Na3MnPu2Se6 (space group C2/m); r2SCAN+rVV10; Drude plasma frequency: 0.45 eV; √⟨v_F²⟩: 0.96 ×10⁵ m/s; electrical resistivity times electron MFP: 257 ×10⁻¹⁶ Ω m²; lowest Drude plasma frequency: 0.10 eV; maximum plasma energy ħω_p: 0.71 eV; product of resistivity and electron mean free path along the most favourable axis: 112 ×10⁻¹⁶ Ω m²
ordered Hf0.5Zr0.5Rh2Zn (space group P4/mmm); r2SCAN; Drude plasma frequency: 2.89 eV; √⟨v_F²⟩: 5.38 ×10⁵ m/s; electrical resistivity times electron MFP: 34.5 ×10⁻¹⁶ Ω m²; lowest Drude plasma frequency: 2.86 eV; maximum plasma energy ħω_p: 2.96 eV; product of resistivity and electron mean free path along the most favourable axis: 32.5 ×10⁻¹⁶ Ω m²